DFT results

| compound | space group | method | result |
|---|---|---|---|
| CrSn2NbO6 | R3 | r²SCAN+rVV10 | unit cell volume (hexagonal axes, 30 atoms) 463.5 Å³; volume per atom 15.45 Å³ |
| vanadium trichloride | R-3 | PBE | unit cell volume (hexagonal axes) 678.7 Å³; number of atoms in the cell 24 |
| Cs2MgZnAs2 | Ibam | r²SCAN+rVV10 | unit cell volume 692.2 Å³; number of formula units Z 4 |
| Li3Br3(ClO2)2 | C2 | r²SCAN+rVV10 | unit cell volume (Z = 2) 482.4 Å³; volume per atom 20.10 Å³ |
| NbTi3O8 | Immm | PET-OMat-S (machine-learned potential) | unit cell volume 267.0 Å³; number of formula units Z 2 |
| Pb2GeSiP4 | I-4 | r2SCAN | unit cell volume 371.9 Å³; number of formula units Z 2 |
| RbCd2Bi2 | P-3m1 | r2SCAN | unit cell volume (5 atoms) 181.7 Å³ |
| D023 Pd3Tl | - | r2SCAN | unit cell volume (16 atoms) 265.1 Å³; volume per atom 16.57 Å³ |
| LiCaP | P-62m | PBE | unit cell volume 176.7 Å³; number of atoms in the cell 9 |
| D023 ZrAl3 | I4/mmm | vdW-DF3-opt2 | unit cell volume (Z = 4) 276.2 Å³; volume per atom 17.26 Å³ |
| Zn3CdSb4P4 | P1 | r²SCAN+SOC | unit cell volume 287.4 Å³; number of formula units Z 1 |
| anti-NiAs-type niobium(III) nitride | - | rSCAN | unit cell volume 43.44 Å³; number of atoms in the cell 4 |
| V2O3(SO4)2 | P2_1/c | r2SCAN | unit cell volume (60 atoms) 819.0 Å³; volume per atom 13.65 Å³ |
| KAmW4O12 | P4/mmm | r²SCAN+U | unit cell volume (Z = 1) 233.5 Å³ |
| CoNiP2 | Pmc2_1 | r2SCAN | unit cell volume 94.56 Å³; number of formula units Z 2; volume per atom 11.82 Å³ |
| BaMgN4 | C2 | PBEsol | unit cell volume 179.9 Å³; number of formula units Z 2 |
| La2YIn3Te6 | C2/m | r2SCAN | unit cell volume 872.3 Å³; number of atoms in the cell 24; volume per atom 36.35 Å³ |
| antiperovskite YPd3B | - | r2SCAN | unit cell volume (5 atoms) 79.00 Å³; volume per atom 15.80 Å³ |
| Y3C4S | P4/mmm | r2SCAN | unit cell volume (Z = 1) 122.2 Å³ |
| GaAlAs2 | R3m | PBE+D3 | unit cell volume (hexagonal axes) 559.5 Å³; number of atoms in the cell 24 |
| TiSiC2 | R3m | PBE | unit cell volume (hexagonal axes) 142.6 Å³; number of formula units Z 3; volume per atom 11.89 Å³ |
| LuSbF6 | P2_1/m | PBE | unit cell volume 217.8 Å³; number of formula units Z 2 |
| SrAuSi | P-6m2 | rSCAN | unit cell volume 73.66 Å³; number of atoms in the cell 3 |
| CaOBr | C2/m | r²SCAN+D3(BJ) | unit cell volume 257.1 Å³; number of atoms in the cell 12 |
| CaTc2O8 | P-3m1 | LDA | unit cell volume (Z = 1) 157.9 Å³ |
| Cu2GaSe3 | Cc | HSE06 | unit cell volume (Z = 4) 517.7 Å³ |
| MoRu2Al6 | Fmmm | PBEsol | unit cell volume (36 atoms) 510.2 Å³ |
| KNaAl2Po3Te | C2 | HSE06 | unit cell volume 525.4 Å³; number of atoms in the cell 16 |
| bcc wolfram | - | LDA | unit cell volume (2 atoms) 31.05 Å³ |
| AuBe5-type ZrNi5 | F-43m | HSE06 | unit cell volume (24 atoms) 298.8 Å³ |
| VCrPt6 | P4/mmm | SevenNet-l3i5 (machine-learned potential) | unit cell volume (Z = 1) 120.8 Å³ |
| rubidium(I) oxide | P-3m1 | r²SCAN+rVV10 | unit cell volume 311.0 Å³; number of formula units Z 4 |